Ca1 O11 Ta4 [P6322, hexagonal], evaluated at temperature T = 300 K | r2SCAN | lattice thermal conductivity (κl) along [100] 2.1 W/(m·K) | phonon thermal conductivity along b 2.1 W/(m·K) | lattice thermal conductivity along the c axis 3.4 W/(m·K)
C1 F1 N2 Y1 [P21/m, monoclinic], evaluated at temperature T = 600 K | r2SCAN | lattice thermal conductivity κL 3.2 W/(m·K) | phonon thermal conductivity of the isotopically pure crystal 3.2 W/(m·K) | κL at 100 nm grain size 2.8 W/(m·K) | phonon thermal diffusivity 1.1 mm²/s | heat capacity at constant volume (Cv) 2.92 MJ/(m³ K) | heat-capacity-weighted relative anharmonic linewidth (% of phonon frequency) 5.3
ordered In0.5Ga0.5O [R-3m, rhombohedral], evaluated at temperature T = 300 K | r2SCAN (remark: metallic, and in good metals electrons carry most of the heat; the lattice part leaves out scattering by electrons, so may be too high) | lattice thermal conductivity (κl) along [100] 21 W/(m·K) | phonon thermal conductivity along b 21 W/(m·K) | lattice thermal conductivity along the c axis 13 W/(m·K)
Ni1 O6 Ti1 Y2 [P21/c, monoclinic], evaluated at temperature T = 600 K | r2SCAN+U | lattice thermal conductivity κL 2.9 W/(m·K) | phonon thermal conductivity of the isotopically pure crystal 2.9 W/(m·K) | κL at 100 nm grain size 2.4 W/(m·K) | phonon thermal diffusivity 0.83 mm²/s | heat capacity at constant volume (Cv) 3.44 MJ/(m³ K) | heat-capacity-weighted relative anharmonic linewidth (% of phonon frequency) 5.2